Computed values

ZrS$_2$I$_2$ (C2/m), I 3d XPS peak, reference: PbI2, in space group 164 by DFT-r2SCAN → binding energy relative to the valence band maximum 617.86 eV, chemical shift of the core level 0.16 eV, core-level shift in the initial-state approximation -0.01 eV, BE shift due to core-hole screening 0.18 eV
thortveitite-type zinc pyrovanadate, O 1s XPS peak, reference: IrO2, in space group 136 by DFT-r2SCAN → binding energy relative to the valence band maximum 528.24 eV, chemical shift of the core level -1.76 eV, core-level shift in the initial-state approximation -2.84 eV, BE shift due to core-hole screening 1.08 eV
chalcopyrite magnesium germanium diarsenide, Ge 3d5/2 XPS peak by DFT-HSE06 → binding energy relative to the valence band maximum 29.13 eV
Ge$_3$Si (P-4m2), Si 2p XPS peak, reference: silicon, in space group 227 by DFT-r2SCAN → binding energy relative to the valence band maximum 99.34 eV, chemical shift of the core level 0.55 eV, core-level shift in the initial-state approximation 0.74 eV, BE shift due to core-hole screening -0.19 eV
Sn$_2$O$_4$C (P2$_1$2$_1$2$_1$), Sn 3d5/2 XPS peak by DFT-HSE06 → binding energy relative to the valence band maximum 482.41 eV
Ge$_8$Se$_7$S (P-1), Se 3d XPS peak, reference: 2H-NbSe2, in space group 194 by DFT-r2SCAN → binding energy relative to the valence band maximum 53.77 eV, chemical shift of the core level 0.67 eV, core-level shift in the initial-state approximation 0.44 eV, BE shift due to core-hole screening 0.23 eV
Cu$_2$AgPS$_4$ (Pmn2$_1$), P 2p XPS peak, reference: CoP, in space group 62 by DFT-r2SCAN → binding energy relative to the valence band maximum 131.58 eV, chemical shift of the core level 2.08 eV, core-level shift in the initial-state approximation 1.45 eV, BE shift due to core-hole screening 0.63 eV
Mo$_3$WSe$_8$ (P-6m2), Mo 3d XPS peak, reference: molybdenum, in space group 229 by DFT-r2SCAN → binding energy relative to the valence band maximum 228.28 eV, chemical shift of the core level 0.38 eV, core-level shift in the initial-state approximation 0.25 eV, BE shift due to core-hole screening 0.13 eV
TiNb3O6 (R-3), Nb 3d5/2 core level by DFT-HSE06 → binding energy relative to the valence band maximum 202.61 eV
BaPdF4 (I4/mcm), F 1s core level by DFT-HSE06 → binding energy relative to the valence band maximum 681.31 eV
GaMg$_2$AgTe$_4$ (I-42m), Ag 3d XPS peak, reference: silver, in space group 225 by DFT-r2SCAN → binding energy relative to the valence band maximum 367.46 eV, chemical shift of the core level -0.84 eV, core-level shift in the initial-state approximation -1.65 eV, BE shift due to core-hole screening 0.80 eV